YPt2In [Fm-3m] by r²SCAN => magnetic moment 0.00 μB/atom
barium monouranate (BaUO$_{4}$) [No. 166] by r²SCAN => magnetic moment 0.00 μB/atom
NiTiO$_{2}$F$_{2}$ [No. 109] by r2SCAN+U => magnetic moment 0.00 μB/atom
Y$_{3}$BiTe$_{3}$ [No. 160] by PBE => magnetic moment 0.00 μB/atom